{"compound": "NaMoO2", "space_group": "R-3m", "method": "GGA-PBEsol", "unit cell volume (hexagonal axes) [Å³]": 122.2, "number of formula units Z": 3, "volume per atom [Å³]": 10.18}
{"compound": "RbMg4LuSb4", "space_group": "P2/m", "method": "SevenNet-l3i5 (machine-learned potential)", "unit cell volume [Å³]": 300.4, "number of formula units Z": 1}
{"compound": "YPu3Te4", "space_group": "Cmmm", "method": "r2SCAN+rVV10", "unit-cell volume [Å³]": 490.7, "number of atoms in the cell": 16}
{"compound": "ScCu4In", "space_group": "F-43m", "method": "GGA-PBEsol", "cell volume V (24 atoms) [Å³]": 339.1}
{"compound": "NbPt2Pd6", "space_group": "C2/m", "method": "r²SCAN", "cell volume V (Z = 2) [Å³]": 272.9}
{"compound": "Ti5GaSb2", "space_group": "I4/mcm", "method": "PET-OMat-S (machine-learned potential)", "volume of the conventional unit cell [Å³]": 569.9, "number of atoms in the cell": 32}
{"compound": "CaMg4Ge3", "space_group": "P4/mmm", "method": "GGA-PBEsol", "conventional cell volume [Å³]": 173.8, "number of atoms in the cell": 8, "volume per atom [Å³]": 21.72}
{"compound": "Na2SnO2", "space_group": "C2/m", "method": "GGA-PBE", "cell volume (Z = 4) [Å³]": 367.0}
{"compound": "BaCaO2", "space_group": "P4/nmm", "method": "r²SCAN", "volume of the conventional unit cell (8 atoms) [Å³]": 149.5, "volume per atom [Å³]": 18.69}
{"compound": "MgAu2Al", "space_group": "P4/mmm", "method": "HISS+SOC", "volume of the unit cell [Å³]": 65.76, "number of atoms in the cell": 4, "volume per atom [Å³]": 16.44}
{"compound": "Ta2Ni9Zn", "space_group": "P-3m1", "method": "r²SCAN", "conventional cell volume (12 atoms) [Å³]": 139.9}
{"compound": "AgIn3As2Se2", "space_group": "P-4m2", "method": "PET-OMAD-S (machine-learned potential)", "cell volume [Å³]": 222.5, "number of formula units Z": 1}
{"compound": "W", "method": "GFN1-xTB (tight binding)", "volume of the conventional unit cell (2 atoms) [Å³]": 34.18}
{"compound": "LaFeCuAl5", "space_group": "Imm2", "method": "r²SCAN", "cell volume V [Å³]": 277.3, "number of atoms in the cell": 16}
{"compound": "BiAlO3", "space_group": "P3m1", "method": "PBE+D3(BJ)", "conventional cell volume [Å³]": 66.19, "number of atoms in the cell": 5, "volume per atom [Å³]": 13.24}
{"compound": "HfZr2C3", "space_group": "Immm", "method": "GGA-PBEsol", "cell volume (12 atoms) [Å³]": 150.7}